First-principles data

Task: estimate the r²SCAN result for gallium phosphate [I4̄].
Answer: avg. Bader vol. (Ga) 8.8 Å3, avg. Bader vol. (P) 2.8 Å3 and avg. Bader vol. (O) 18.3 Å3